Simulation summary

1. ScNb4 (space group C2/m): GGA-PBEsol unit cell volume 181.7 Å³, number of formula units Z 2